Calculated properties

[r2SCAN] Ta₂PtGa₃ (P6₃/mmc, hexagonal): average interband ε₂ between 800 and 2500 nm = 38
[r2SCAN] Pd8Si2P (C2/m): average interband ε₂ between 800 and 2500 nm = 25
[r2SCAN] SrInGa (Imm2, orthorhombic): average interband ε₂ between 800 and 2500 nm = 28
[r2SCAN] TiCoIn (Cmcm, orthorhombic): average interband ε₂ between 800 and 2500 nm = 37
[r2SCAN] RuRhP (Pnma, orthorhombic): average interband ε₂ between 800 and 2500 nm = 48
[r2SCAN] TaB3 (C2/m): average interband ε₂ between 800 and 2500 nm = 39
[r2SCAN] Sc₅Ni₄Ga (P4/mmm, tetragonal): average interband ε₂ between 800 and 2500 nm = 21
[r2SCAN] TiCuSi₂ (P4/nmm, tetragonal): average interband ε₂ between 800 and 2500 nm = 25
[r2SCAN] Zr₂IrPd (P2₁/m, monoclinic): average interband ε₂ between 800 and 2500 nm = 38
[r2SCAN] Zr₉Mo₄Rh (P6₃/mmc, hexagonal): average interband ε₂ between 800 and 2500 nm = 61
[r2SCAN] CaAgAu2Ga (I-4m2): average interband ε₂ between 800 and 2500 nm = 38
[r2SCAN] Zr₂Ru₅AlB₂ (P4/mbm, tetragonal): average interband ε₂ between 800 and 2500 nm = 32
[r2SCAN] ZrTiPt6 (P63/mmc): average interband ε₂ between 800 and 2500 nm = 32
[r2SCAN] La₆RuRh₂Pt (R3, rhombohedral): average interband ε₂ between 800 and 2500 nm = 31
[r2SCAN] HfCoAl₃ (Pnma, orthorhombic): average interband ε₂ between 800 and 2500 nm = 30
[r2SCAN] IrSe₂ (Pnma, orthorhombic): average interband ε₂ between 800 and 2500 nm = 14
[r2SCAN] Hf₃RhSi₃ (Cmcm, orthorhombic): average interband ε₂ between 800 and 2500 nm = 41
[r2SCAN] Ta₄GeB₃ (P6₃/mmc, hexagonal): average interband ε₂ between 800 and 2500 nm = 31
[r2SCAN] Sc₄MgCuGa₂ (R3̄m, rhombohedral): average interband ε₂ between 800 and 2500 nm = 26
[r2SCAN] BaIn₂Al₂ (I4/mmm, tetragonal): average interband ε₂ between 800 and 2500 nm = 26
[r2SCAN] MnNiRhGe (I-4m2): average interband ε₂ between 800 and 2500 nm = 20
[r2SCAN] TcBe₈Al₃ (P3m1, trigonal): average interband ε₂ between 800 and 2500 nm = 41
[r2SCAN] Zr₆CuBi₂ (P6̄2m, hexagonal): average interband ε₂ between 800 and 2500 nm = 29
[r2SCAN] Nd₂Zn₃Ge₆ (Cmcm, orthorhombic): average interband ε₂ between 800 and 2500 nm = 27
[r2SCAN] Sc₃Ru₂ (I4/mmm, tetragonal): average interband ε₂ between 800 and 2500 nm = 25
[r2SCAN] Zr₃InC (Cmcm, orthorhombic): average interband ε₂ between 800 and 2500 nm = 17
[r2SCAN] La2AlSi2 (Pbam): average interband ε₂ between 800 and 2500 nm = 32
[r2SCAN+rVV10] TiTaTe4 (P2/m): average interband ε₂ between 800 and 2500 nm = 15
[r2SCAN+U] SrBiMn₂O₆ (I4mm, tetragonal): average interband ε₂ between 800 and 2500 nm = 3.1
[r2SCAN] ScHf4Zn5 (P4/mmm): average interband ε₂ between 800 and 2500 nm = 26
[r2SCAN] Cr2Pt8P (P4/mmm): average interband ε₂ between 800 and 2500 nm = 44
[r2SCAN] La₃Mg₄Ga₄ (Immm, orthorhombic): average interband ε₂ between 800 and 2500 nm = 28